DFT results

1. Li4SeO5 (space group C2/c), F on O's site, site 8f at 0.18 0.33 0.66: r2SCAN with HSE06 band edges ZPL energy for hole capture by the 0 charge state 2.98 eV, reorganisation energy λ for hole capture by a centre of charge 0 1.82 eV, average phonon energy for hole capture in charge state 0 65 meV, lower bound on the Huang–Rhys factor S for hole capture in charge state 0 28.2, classical barrier for nonradiative hole capture in charge state 0 0.18 eV, emission peak energy for radiative hole capture in charge state 0 1.15 eV
2. Ba2Mg(BO3)2 (space group No. 166), Dy-on-Ba substitution: r2SCAN with HSE06 band edges ZPL energy for hole capture by the 0 charge state 4.59 eV, reorganisation energy λ for hole capture by a centre of charge 0 1.29 eV, average phonon energy for hole capture in charge state 0 54 meV, classical barrier for nonradiative hole capture in charge state 0 2.11 eV, emission peak energy for radiative hole capture in charge state 0 3.30 eV, luminescence band width at 300 K for capture of a hole by the defect with charge 0 0.70 eV
3. chalcopyrite-type BeSiP2, As-on-Si substitution: r2SCAN with HSE06 band edges ZPL energy for hole capture by the 0 charge state 1.50 eV, reorganisation energy λ for hole capture by a centre of charge 0 0.15 eV, average phonon energy for hole capture in charge state 0 45 meV, lower bound on the Huang–Rhys factor S for hole capture in charge state 0 3.3, classical barrier for nonradiative hole capture in charge state 0 3.09 eV, emission peak energy for radiative hole capture in charge state 0 1.35 eV
4. B-Ta2O5 (space group C2/c), Ir on Ta's site: HSE06 zero-phonon transition energy for electron capture by the q = 0 defect 2.57 eV, relaxation energy for electron capture in charge state 0 0.95 eV, mean phonon energy Eph for capture of an electron by the 0 charge state 82 meV, Huang–Rhys factor (lower bound) for electron capture in the 0 charge state 11.6, classical electron capture barrier for charge state 0 0.68 eV, vertical emission energy for radiative electron capture by the 0 state 1.61 eV
5. La3CuSnSe7 (space group No. 173), La vacancy: r2SCAN+rVV10 with HSE06 band edges zero-phonon transition energy for electron capture by the q = -2 defect 1.08 eV, relaxation energy for electron capture in charge state -2 0.27 eV, mean phonon energy Eph for capture of an electron by the -2 charge state 16 meV, Huang–Rhys factor (lower bound) for electron capture in the -2 charge state 16.9, classical electron capture barrier for charge state -2 0.60 eV, vertical emission energy for radiative electron capture by the -2 state 0.81 eV
6. Rh2O3(II)-type In2O3, In vacancy: r2SCAN with HSE06 band edges (remark: further charges may be stable) zero-phonon transition energy for electron capture by the q = +2 defect 1.44 eV, relaxation energy for electron capture in charge state +2 0.76 eV, mean phonon energy Eph for capture of an electron by the +2 charge state 54 meV, Huang–Rhys factor (lower bound) for electron capture in the +2 charge state 14.1, classical electron capture barrier for charge state +2 0.15 eV, vertical emission energy for radiative electron capture by the +2 state 0.68 eV
7. Sr3CaO4 (space group Cmmm), Ca vacancy: r2SCAN with HSE06 band edges zero-phonon transition energy for electron capture by the q = -1 defect 3.36 eV, relaxation energy for electron capture in charge state -1 0.73 eV, mean phonon energy Eph for capture of an electron by the -1 charge state 42 meV, Huang–Rhys factor (lower bound) for electron capture in the -1 charge state 17.2, classical electron capture barrier for charge state -1 2.38 eV, vertical emission energy for radiative electron capture by the -1 state 2.63 eV
8. 2H-WS2 (space group No. 194), In-on-W substitution: HSE06 (remark: further charges may be stable) zero-phonon transition energy for electron capture by the q = 0 defect 1.14 eV, relaxation energy for electron capture in charge state 0 0.07 eV, vertical emission energy for radiative electron capture by the 0 state 1.07 eV, emission FWHM at 300 K for electron capture in charge state 0 0.14 eV
9. Li3NbO4 (space group No. 13), F-on-O substitution, site 4g at 0.26 0.14 0.02: r2SCAN with HSE06 band edges ZPL energy for hole capture by the 0 charge state 4.07 eV, reorganisation energy λ for hole capture by a centre of charge 0 1.25 eV, average phonon energy for hole capture in charge state 0 69 meV, lower bound on the Huang–Rhys factor S for hole capture in charge state 0 18.3, classical barrier for nonradiative hole capture in charge state 0 1.59 eV, emission peak energy for radiative hole capture in charge state 0 2.82 eV
10. C12H16CaK2N12O16 (space group No. 12), La-on-Ca substitution: r2SCAN+rVV10 with HSE06 band edges (remark: further charges may be stable) ZPL energy for hole capture by the 0 charge state 4.61 eV, reorganisation energy λ for hole capture by a centre of charge 0 1.80 eV, average phonon energy for hole capture in charge state 0 119 meV, classical barrier for nonradiative hole capture in charge state 0 1.11 eV, emission peak energy for radiative hole capture in charge state 0 2.82 eV, luminescence band width at 300 K for capture of a hole by the defect with charge 0 1.10 eV
11. chalcopyrite BeSiAs2, As vacancy: r2SCAN with HSE06 band edges zero-phonon transition energy for electron capture by the q = +1 defect 1.02 eV, relaxation energy for electron capture in charge state +1 0.22 eV, mean phonon energy Eph for capture of an electron by the +1 charge state 33 meV, Huang–Rhys factor (lower bound) for electron capture in the +1 charge state 6.9, classical electron capture barrier for charge state +1 0.71 eV, vertical emission energy for radiative electron capture by the +1 state 0.80 eV
12. Ba5Sb4 (space group No. 64), C-on-Sb substitution, site 8f at 0 0.11 0.61: r2SCAN+rVV10 with HSE06 band edges ZPL energy for hole capture by the -1 charge state 0.45 eV, reorganisation energy λ for hole capture by a centre of charge -1 0.21 eV, average phonon energy for hole capture in charge state -1 25 meV, lower bound on the Huang–Rhys factor S for hole capture in charge state -1 8.2, classical barrier for nonradiative hole capture in charge state -1 0.07 eV
13. Hf2ON2 (space group No. 139), O vacancy: r2SCAN with HSE06 band edges (remark: further charges may be stable) ZPL energy for hole capture by the 0 charge state 1.60 eV, reorganisation energy λ for hole capture by a centre of charge 0 0.35 eV, average phonon energy for hole capture in charge state 0 65 meV, lower bound on the Huang–Rhys factor S for hole capture in charge state 0 5.4, classical barrier for nonradiative hole capture in charge state 0 1.11 eV, emission peak energy for radiative hole capture in charge state 0 1.25 eV
14. zinc-blende GaP (space group No. 216), Ga vacancy: HSE06 (remark: further charges may be stable) zero-phonon transition energy for electron capture by the q = -2 defect 0.97 eV, relaxation energy for electron capture in charge state -2 0.24 eV, mean phonon energy Eph for capture of an electron by the -2 charge state 26 meV, vertical emission energy for radiative electron capture by the -2 state 0.73 eV
15. Sr4As2O (space group No. 139), Sr vacancy, site 4c at 0 0.5 0: r2SCAN+rVV10 with HSE06 band edges (remark: further charges may be stable) zero-phonon transition energy for electron capture by the q = -1 defect 1.41 eV, relaxation energy for electron capture in charge state -1 0.41 eV, mean phonon energy Eph for capture of an electron by the -1 charge state 22 meV, Huang–Rhys factor (lower bound) for electron capture in the -1 charge state 19.1, classical electron capture barrier for charge state -1 0.61 eV, vertical emission energy for radiative electron capture by the -1 state 1.00 eV
16. Li8N2Te (space group No. 109), interstitial N: r2SCAN with HSE06 band edges zero-phonon transition energy for electron capture by the q = +1 defect 1.88 eV, relaxation energy for electron capture in charge state +1 0.91 eV, mean phonon energy Eph for capture of an electron by the +1 charge state 105 meV, classical electron capture barrier for charge state +1 0.26 eV, vertical emission energy for radiative electron capture by the +1 state 0.97 eV, emission FWHM at 300 K for electron capture in charge state +1 0.74 eV
17. KLaTe2 (space group R-3m), Mg on La's site: r2SCAN+rVV10 with HSE06 band edges zero-phonon transition energy for electron capture by the q = 0 defect 1.65 eV, relaxation energy for electron capture in charge state 0 0.74 eV, mean phonon energy Eph for capture of an electron by the 0 charge state 14 meV, Huang–Rhys factor (lower bound) for electron capture in the 0 charge state 54.5, classical electron capture barrier for charge state 0 0.28 eV, vertical emission energy for radiative electron capture by the 0 state 0.92 eV
18. Mo2O4(P2O7) (space group No. 62), F-on-O substitution, site 4c at 0.05 0.25 0.08: r2SCAN with HSE06 band edges ZPL energy for hole capture by the 0 charge state 2.77 eV, reorganisation energy λ for hole capture by a centre of charge 0 0.99 eV, average phonon energy for hole capture in charge state 0 98 meV, lower bound on the Huang–Rhys factor S for hole capture in charge state 0 10.1, emission peak energy for radiative hole capture in charge state 0 1.79 eV
19. 4H-ZnS, Fe-on-Zn substitution, site 2a at 0 0 0: HSE06 zero-phonon transition energy for electron capture by the q = +1 defect 2.79 eV, relaxation energy for electron capture in charge state +1 0.33 eV, mean phonon energy Eph for capture of an electron by the +1 charge state 38 meV, vertical emission energy for radiative electron capture by the +1 state 2.46 eV
20. CuInHfS4 (space group No. 74), Hf vacancy: r2SCAN with HSE06 band edges (remark: further charges may be stable) zero-phonon transition energy for electron capture by the q = +1 defect 0.87 eV, relaxation energy for electron capture in charge state +1 0.57 eV
21. Zn4P6ON12 (space group No. 217), interstitial N: r2SCAN with HSE06 band edges ZPL energy for hole capture by the -1 charge state 3.18 eV, reorganisation energy λ for hole capture by a centre of charge -1 1.21 eV, average phonon energy for hole capture in charge state -1 56 meV, classical barrier for nonradiative hole capture in charge state -1 0.80 eV, emission peak energy for radiative hole capture in charge state -1 1.97 eV, luminescence band width at 300 K for capture of a hole by the defect with charge -1 0.69 eV